tetragonal Al3Ni2Co3Ti2 (P4mm, #99) (+1.5% uniaxial strain parallel to [100]) was studied in DFT-PBEsol, where its cell volume per atom equals 12.0 Å3/atom.

Within r2SCAN + SOC, hexagonal CuCaSb (P6_3/mmc, #194) (remark: The undoped crystal's own electrons and holes change the coefficient by 10 μV/K or more up to 10¹⁹ per cm³ at 300 K, up to 10²⁰ at 600 K and up to 10²⁰ at 900 K, and the second set's often at heavier doping and lower temperature too. Those values, of which some even have their sign reversed, hang on the overlap, and on giving electrons and holes the same relaxation time. r2SCAN can close a real gap. HSE06 gives these bands a gap of 0.11 eV) is found to have a Seebeck tensor component S_aa at 300 K without doping of -33 μV/K, a Seebeck tensor component S_aa at 600 K without doping of -10 μV/K, an undoped thermopower at 300 K with ∇T along c of -117 μV/K, an undoped thermopower at 600 K with ∇T along c of -123 μV/K and an undoped thermopower at 900 K with ∇T along c of -132 μV/K.